Computed values

| crystal | symmetry | method | remark | result |
|---|---|---|---|---|
| Ba3Co(CN)3 | P63/m | r2SCAN + SOC | The undoped crystal's own electrons and holes change the coefficient by 10 μV/K or more up to 10¹⁸ per cm³ at 600 K and up to 10¹⁹ at 900 K, and the second set's often at heavier doping and lower temperature too. Those values hang on the gap, and on giving electrons and holes the same relaxation time. r2SCAN usually makes a gap too narrow. HSE06 gives these bands a gap of 1.18 eV | ni at 600 K 1.1e+17 cm^-3; ni at 900 K 2.6e+18 cm^-3 |
| AgIn(SeO4)2 | C2/m | r2SCAN + SOC | The undoped crystal's own electrons and holes change the coefficient by 10 μV/K or more up to 10¹⁸ per cm³ at 900 K, and the second set's often at heavier doping and lower temperature too. Those values hang on the gap, and on giving electrons and holes the same relaxation time. r2SCAN usually makes a gap too narrow. HSE06 gives these bands a gap of 2.76 eV; The holes are so heavy that they may hop rather than move in bands, which the calculation assumes | ni at 900 K 3.4e+16 cm^-3 |
| Ag2 Ge1 Hg1 S2 Se2 | Fmm2, orthorhombic | HSE06 + SOC | - | ni at 600 K 7.6e+15 cm^-3; ni at 900 K 2.4e+17 cm^-3 |
| Ir2 Se3 | R3̄c, rhombohedral | HSE06 + SOC | - | ni at 600 K 3.3e+15 cm^-3; ni at 900 K 2.6e+17 cm^-3 |